1. CaSr₂S₃ in P-3m1: WC computed band gap 2.32 eV
2. FeZrTaO6 in P42nm: r2SCAN+U computed band gap 2.57 eV
3. C10H12N2O3 in P21: r2SCAN+rVV10 computed band gap 4.38 eV
4. BeHg3S2Se2 in Fmm2, -2% biaxial strain in the (001) plane: r2SCANh computed band gap 1.03 eV
5. Ti4CuZn in P4/mmm, (110) surface, 4.1 Å film: hybrid DFT (HSE06) computed band gap 0.00 eV
6. farringtonite-type cobalt(II) phosphate: r2SCAN+U+rVV10 computed band gap 3.57 eV
7. In₄Mg₂Se₃S₅ in Cm: r2SCAN+rVV10 computed band gap 1.65 eV
8. BaCaAu4 in P6/mmm: hybrid DFT (HSE06) computed band gap 0.00 eV